DFT results

osmium digermanide (OsGe2) (No. 123)
functional: DFT-PBEsol
unit cell volume: 48.72 Å³
number of atoms in the cell: 3

Si2Se (P21/m)
functional: rVV10
unit cell volume (6 atoms): 139.8 Å³

Cs2TlAsBr6 (No. 225)
functional: r2SCAN+rVV10
unit cell volume (40 atoms): 1466 Å³

AlPO2Se2 (No. 1)
functional: DFT-PBEsol
unit cell volume: 125.4 Å³
number of formula units Z: 1
volume per atom: 20.90 Å³

Zr9S2 (No. 141)
functional: DFT-r2SCAN
unit cell volume (88 atoms): 1851 Å³
volume per atom: 21.03 Å³

Nb4In2SnB2 (No. 187)
functional: r2SCAN+rVV10
unit cell volume: 156.7 Å³
number of formula units Z: 1

alpha-quartz silicon(IV) oxide (No. 154)
functional: DFT-PBEsol
unit cell volume: 107.9 Å³
number of formula units Z: 3

SrB2O3F2 (No. 157)
functional: DFT-r2SCAN
unit cell volume: 78.72 Å³
number of formula units Z: 1
volume per atom: 9.840 Å³

CoAu6Si (P4/mmm)
functional: DFT (LDA)
unit cell volume (Z = 1): 125.7 Å³

alpha-oxygen (No. 12)
functional: r2SCAN+D3(BJ)
unit cell volume (4 atoms): 65.03 Å³
volume per atom: 16.26 Å³

AgCrGeSe3 (Cmcm)
functional: DFT-r2SCAN
unit cell volume (Z = 4): 527.3 Å³

copper antimony disulphide (CuSbS2) (No. 2)
functional: r2SCAN+rVV10
unit cell volume (Z = 2): 182.2 Å³

CuAg3O2 (No. 72)
functional: MACE-MPA-0 (machine-learned potential)
unit cell volume: 360.1 Å³
number of formula units Z: 4
volume per atom: 15.00 Å³

HfAu6Ga (No. 123)
functional: DFT-PBEsol
unit cell volume (Z = 1): 139.4 Å³

MoCo2Au2 (P-3m1)
functional: OFR2
unit cell volume: 72.21 Å³
number of atoms in the cell: 5

KSr4(BO3)3 (Ama2)
functional: DFT-r2SCAN
unit cell volume: 909.8 Å³
number of formula units Z: 4

ordered CdSe1.5S0.5 (No. 6)
functional: r2SCAN+rVV10
unit cell volume (6 atoms): 145.1 Å³

ZrNbF6 (No. 225)
functional: MACE-MPA-0 (machine-learned potential)
unit cell volume: 614.2 Å³
number of formula units Z: 4

high-temperature Ru2Ge3
functional: DFT-PBEsol
unit cell volume: 301.0 Å³
number of formula units Z: 4

Al2PAs (No. 156)
functional: PBE+D4
unit cell volume: 257.5 Å³
number of formula units Z: 3

LiPdF4 (No. 14)
functional: DFT-r2SCAN
unit cell volume: 139.1 Å³
number of atoms in the cell: 12

Au6InSb (Pmm2)
functional: DFT-PBEsol
unit cell volume: 147.1 Å³
number of formula units Z: 1

Cs2GeCl5F (No. 107)
functional: r2SCAN+rVV10
unit cell volume: 507.2 Å³
number of atoms in the cell: 18

BaSrMg2 (No. 123)
functional: DFT-r2SCAN
unit cell volume: 157.4 Å³
number of formula units Z: 1
volume per atom: 39.36 Å³

Ba2Cr2MnO8 (No. 12)
functional: PBE+U
unit cell volume (26 atoms): 369.7 Å³

MgYAu2 (P4/mmm)
functional: optB88-vdW
unit cell volume (4 atoms): 82.47 Å³

Zr3TaC4 (Pm-3m)
functional: DFT-PBEsol
unit cell volume (Z = 1): 97.73 Å³

anti-NiAs-type chromium(I) hydride
functional: r2SCAN+D4
unit cell volume (4 atoms): 30.72 Å³

YRhGa3Ge (No. 139)
functional: DFT-r2SCAN
unit cell volume: 423.4 Å³
number of formula units Z: 4

Th3In5Po2 (I4/mmm)
functional: DFT-r2SCAN
unit cell volume (20 atoms): 586.2 Å³

Li2RhScO4 (P-3m1)
functional: PET-OMAD-S+D3(BJ) (machine-learned potential)
unit cell volume: 93.73 Å³
number of atoms in the cell: 8

Ge3Sn (R3m)
functional: GFN1-xTB (tight binding)
unit cell volume (hexagonal axes): 314.2 Å³
number of formula units Z: 3
volume per atom: 26.18 Å³